Simulation summary

formula; symmetry; functional; result
RbSbS2; No. 2; r²SCAN+rVV10; "nearest-neighbour Sb–S distance 2.40 angstrom; nearest-neighbour Rb–S distance 3.26 angstrom"
MoPd4Pt4; No. 139; r²SCAN; "first-neighbor distance r(Pt–Pt) 2.70 angstrom; nearest-neighbour Mo–Pd distance 2.74 angstrom; nearest-neighbour Mo–Pt distance 2.74 angstrom"
CuGeF6; P21/c; r²SCAN; "nearest-neighbour Ge–F distance 1.76 angstrom; nearest-neighbour Cu–F distance 1.92 angstrom"
BaZnS2; Pnma; r²SCAN+rVV10; "nearest-neighbour Zn–S distance 2.33 angstrom; nearest-neighbour Ba–S distance 3.15 angstrom"
SrInP; No. 156; r²SCAN+rVV10; "nearest-neighbour In–P distance 2.71 angstrom; nearest-neighbour Sr–P distance 3.00 angstrom"
Ni6RhZn2; No. 12; r²SCAN; "first-neighbor distance r(Ni–Ni) 2.44 angstrom; nearest-neighbour Ni–Zn distance 2.49 angstrom; nearest-neighbour Ni–Rh distance 2.53 angstrom"
Ca2Ag4InGa3; No. 115; r²SCAN; "nearest-neighbour Ag–Ga distance 2.52 angstrom; nearest-neighbour Ag–In distance 2.75 angstrom; nearest-neighbour Ca–Ag distance 3.32 angstrom"
YMn10Fe2; No. 20; r²SCAN; "nearest-neighbour Mn–Fe distance 2.43 angstrom; first-neighbor distance r(Mn–Mn) 2.53 angstrom; nearest-neighbour Y–Mn distance 3.06 angstrom"